1. NaBiZr<sub>2</sub>O<sub>6</sub> [Fm-3m, no. 225]: PBE unit cell volume 569.1 Å³, number of formula units Z 4
2. CsOH (cesium hydroxide) [Cmc2<sub>1</sub>, no. 36]: PET-MAD (a learned potential that was trained on r2SCAN), at its own relaxed structure and not DFT's unit cell volume 220.0 Å³, number of formula units Z 4
3. Pd<sub>2</sub>TeSe [R3m, no. 160]: optB86b-vdW unit cell volume (hexagonal axes) 252.0 Å³, number of atoms in the cell 12
4. HfSeN<sub>2</sub>S [I-4m2, no. 119]: PBE unit cell volume 159.8 Å³, number of formula units Z 2
5. Mg<sub>4</sub>HfZrFe<sub>2</sub>Rh<sub>8</sub> [I4/mmm, no. 139]: PBEsol unit cell volume 472.0 Å³, number of formula units Z 2, volume per atom 14.75 Å³
6. RbBC [P6<sub>3</sub>/mmc, no. 194]: HSE06 unit cell volume 76.40 Å³, number of formula units Z 2
7. Lu<sub>3</sub>Ir<sub>3</sub>H [Pmmm, no. 47]: r2SCAN+rVV10 unit cell volume 113.3 Å³, number of formula units Z 1, volume per atom 16.18 Å³
8. TaW [Cmmm, no. 65]: PET-OMat-S (machine-learned potential) unit cell volume 68.29 Å³, number of formula units Z 2
9. Ag2Bi2O2SSe [P4mm]: BEEF-vdW unit cell volume (8 atoms) 155.1 Å³, volume per atom 19.39 Å³
10. Cs<sub>2</sub>BaTa<sub>6</sub>O<sub>3</sub>Br<sub>15</sub> [P-31c, no. 163]: r2SCAN+rVV10 unit cell volume 1466 Å³, number of formula units Z 2
11. V3O4 [I41md]: r2SCAN+U unit cell volume 301.8 Å³, number of atoms in the cell 28
12. SbNbO<sub>4</sub> [Cmmm, no. 65]: PBEsol unit cell volume (Z = 2) 159.7 Å³, volume per atom 13.31 Å³
13. CaBiO<sub>3</sub> [R3, no. 146]: r2SCAN unit cell volume (hexagonal axes, Z = 6) 446.1 Å³
14. Cs2MgBr4 [I4/mmm]: PBEsol unit cell volume 500.2 Å³, number of formula units Z 2
15. Mg2SnSe3 [Immm]: MACE-MPA-0+D3(BJ) (machine-learned potential) unit cell volume (Z = 2) 270.4 Å³, volume per atom 22.53 Å³
16. orthorhombic Er₂TbFe [Pnma]: PBE unit cell volume 397.8 Å³, number of atoms in the cell 16